Calculated properties

| Compound | Theory | Result |
|---|---|---|
| I-42d AgAlTe2(101) on P63mc ZnO(11-20) | r2SCAN+rVV10 | interface separation energy 0.898 J/m²; shortest distance across the interface 1.77 Å; dipole-induced potential shift at the interface -0.256 eV |
| Im-3m V(110) on Pm-3m LaPb3(110) | r2SCAN+rVV10 | interface separation energy 2.30 J/m²; shortest distance across the interface 2.70 Å; Φ(V) − Φ(LaPb3) 0.98 eV |